Simulation summary

crystal & space group & system & theory & remark & result \\
\hline
β1-potassium hexafluorouranate(IV) & - & - & r²SCAN+U & - & nearest-neighbour bond length d(U–F) 2.27 Å; nearest-neighbour bond length d(K–F) 2.60 Å \\
Heusler Pd2HfIn & - & (2 1 1) surface plane & DFT (r2SCAN) & - & work function 4.1 eV \\
tetragonal Ca2Pt4AlSi3 & No. 115 & - & DFT (r2SCAN) & - & nearest-neighbour bond length d(Pt–Si) 2.38 Å; nearest-neighbour bond length d(Pt–Al) 2.49 Å; nearest-neighbour bond length d(Ca–Pt) 3.16 Å \\
cubic MgIr & No. 221 & - & DFT (r2SCAN) & - & real part of the dielectric constant at a wavelength of 633 nm -8.7; dielectric loss factor ε″ at 633 nm wavelength 4.6 \\
trigonal PbAlSbO6 & No. 163 & - & DFT (r2SCAN) & - & electron band mass 0.20 m_e \\
monoclinic KAc2NpO6(O2) & No. 10 & - & r²SCAN shifted to the HSE06 gap & - & n(0) 2.04; ion-clamped dielectric constant 4.16; refractive index n (λ = 589 nm) 2.14; long-wavelength birefringence 0.078; birefringence value (Δn) at λ = 589 nm 0.053; photon energy at which the direct absorption coefficient reaches 1 μm⁻¹ 3.07 eV \\
triclinic C18H12N6NiS4 & No. 2 & - & r²SCAN+rVV10 & - & m*h (21° off [10−1]) 19 m_e; m*h (20° off [111]) 26 m_e; m*h (14° off [1−11]) 43 m_e \\
rhombohedral CaZnPBr & No. 166 & - & r²SCAN+rVV10 & - & convex hull distance ΔE_hull 13 meV/atom; atomization energy per atom 3.61 eV atom⁻¹; mass density 3.84 g/cm3 \\
hexagonal Ag3Au3Zn10 & No. 189 & - & DFT (r2SCAN) & - & orbital-resolved DOS at EF for Ag 4d (eV⁻¹ per Ag atom) 0.023; orbital-resolved DOS at EF for Au 5d (eV⁻¹ per Au atom) 0.032; orbital-resolved DOS at EF for Zn 3d (eV⁻¹ per Zn atom) 0.004 \\
monoclinic CsGaTiGeO6 & No. 5 & - & DFT (r2SCAN) & - & mass density 3.13 g/cm3; energy above the convex hull of competing phases 88 meV/atom; atomization energy per atom 5.24 eV atom⁻¹ \\
Y8CN3 & R-3m & - & r²SCAN+rVV10 & - & elastic stiffness C11 184 GPa; elastic stiffness C12 47.3 GPa; elastic stiffness C13 26.7 GPa; elastic stiffness C33 145 GPa; elastic stiffness C44 7.6 GPa; elastic stiffness C14 12.5 GPa \\
monoclinic Ti2PtGe2 & No. 12 & - & DFT (r2SCAN) & - & plasma frequency ωp 2.27 eV; rms Fermi velocity ⟨v_F²⟩^(1/2) 2.52 ×10⁵ m/s; λ × ρ0 26.7 ×10⁻¹⁶ Ω m²; smallest principal plasma frequency 2.04 eV; maximum plasma frequency 2.60 eV; resistivity–mean free path product along the best axis 22.3 ×10⁻¹⁶ Ω m² \\
triclinic CaNpO2(SeO3)2 & No. 2 & - & r²SCAN shifted to the HSE06 gap & - & n(0) 1.87; ion-clamped dielectric constant 3.50; refractive index n (λ = 589 nm) 1.92; long-wavelength birefringence 0.076; birefringence value (Δn) at λ = 589 nm 0.092; constringence 26 \\
monoclinic Cs2BaTe2O8 & No. 8 & - & DFT (r2SCAN) & - & volume 20 Å^3/atom \\
orthorhombic SiSSe & No. 46 & biaxially strained by +2% in the (010) plane & HSE06+D3 & - & lowest zone-center optical phonon frequency (negative if imaginary) 47.05 cm^-1 \\
Hf4AlAs & I422 & - & DFT (r2SCAN) & metallic, and in good metals electrons carry most of the heat & Wiedemann–Franz electronic thermal conductivity at room temperature 23 W/m-K; B/G 1.51; longitudinal acoustic velocity 4.67 km/s; transverse elastic wave velocity vt 2.77 km/s; average elastic wave velocity vm 3.07 km/s; Debye temperature 340 K; minimum lattice contribution to the thermal conductivity 0.79 W/m-K \\
Fm-3m Au(110) on R-3c Al2O3(0001), fit 3 & - & - & r²SCAN+rVV10 & this method failed a lab check: work of separation & work of separation per unit area 1.17 J/m2 \\
tetragonal Nb4VSi3 & No. 140 & - & DFT (r2SCAN) & - & Fermi-level density of states 0.41 per eV per atom \\
trigonal CoIr2 & No. 164 & - & r²SCAN with spin–orbit coupling & - & anisotropy constant K 7.00 MJ/m³; MAE 1.7 meV per magnetic atom \\
tetragonal NbAuAl2 & No. 123 & - & DFT (PBEsol) & - & elastic tensor component C13 111.5 GPa; elastic tensor component C33 220.2 GPa; elastic tensor component C44 76.47 GPa; Poisson's ratio from the Hill-averaged bulk and shear moduli 0.301; isotropic aggregate VP 5.284 km/s; aggregate shear-wave velocity VS 2.821 km/s \\
monoclinic Li2AgBi3Se6 & No. 12 & - & hybrid DFT (HSE06) & - & theoretical band gap Eg 1.1 eV \\
Ca5Te4S & Immm & - & r²SCAN+rVV10 & - & mean force-constant self-term for Ca 68 N/m; mean force-constant self-term for Te 82 N/m; mean force-constant self-term for S 59 N/m \\
monoclinic KTbGeS4 & No. 4 & positive charge carriers (holes) & hybrid DFT (HSE06) & - & peak relaxation-time-normalized power factor at room temperature 11 ×10¹⁰ W/(m K² s); peak relaxation-time-normalized power factor at 600 K 19 ×10¹⁰ W/(m K² s); peak relaxation-time-normalized power factor at 900 K 26 ×10¹⁰ W/(m K² s) \\
monoclinic Ti2MnSe3S3 & No. 8 & - & rVV10 & - & theoretical band gap Eg 0.0 eV \\
rhombohedral Bi5Ga3Cl12 & No. 167 & - & r²SCAN+rVV10 & - & m* of holes parallel to the (001) plane 11 m_e; c-axis hole effective mass 4.1 m_e \\
tetragonal Cr2Ir3Zn & No. 123 & - & DFT (r2SCAN) & - & plasma frequency ωp 4.29 eV; rms Fermi velocity ⟨v_F²⟩^(1/2) 3.68 ×10⁵ m/s; λ × ρ0 11.7 ×10⁻¹⁶ Ω m²; smallest principal plasma frequency 2.97 eV; maximum plasma frequency 4.81 eV; resistivity–mean free path product along the best axis 9.64 ×10⁻¹⁶ Ω m² \\
Rh2O3(II)-type aluminium oxide & - & gallium substituting for aluminum (GaAl), in the growth regime where the defect forms most readily & r²SCAN with HSE06 band edges & - & formation energy at the VBM for charge state -1 7.86 eV; formation energy at the VBM for charge state -2 14.98 eV \\
orthorhombic BT4 (BaTi4O9) & No. 59 & (0 1 2) surface plane, terminated by O over Ba (out of BaTi2O), TiO3, Ti, O, O, O, O, Ti2O (out of BaTi2O) and O, from the bulk band edges & hybrid DFT (HSE06) & - & conduction band minimum below the vacuum level 2.9 eV \\
Dy2CuGe6 & Amm2 & - & DFT (r2SCAN) & - & Fermi-level density of states 0.21 per eV per atom \\
hexagonal niobium(II) oxide (NbO) & No. 187 & - & OFR2 & - & mean density of states in a window of roughly ±0.2 eV centred on EF 0.509 states/eV per atom; average band velocity magnitude at EF 6.249 10⁵ m/s \\
L12 Mn3Sb & - & - & DFT (r2SCAN) & - & CIELAB lightness 73; redness (a*) 2; colour coordinate b* 0.00; CIELAB chroma C* 2 \\
diamond-cubic elemental silicon & - & gallium hopping between interstitial positions, q=+1 & RPA+ on HSE06's orbitals & - & migration barrier in all three dimensions 1.31 eV \\